DFT results

triclinic Mg2Ti2KrF14 (P-1) / HSE06 / frequency of the highest-intensity Raman-active mode at the HSE06 level 526 cm⁻¹ / HSE06 differential Raman cross section per unit volume of the most intense peak above 50 cm⁻¹ 76.6 10⁻⁹ per cm and steradian / sum of HSE06 scattering efficiencies of all Raman peaks above 50 cm⁻¹ excluding longitudinal optical phonons 190.0 10⁻⁹ per cm and steradian / fraction of the total integrated Raman intensity in the strongest peak (HSE06) 40 % / ω_max(Γ) in HSE06 without LO-TO splitting 727 cm⁻¹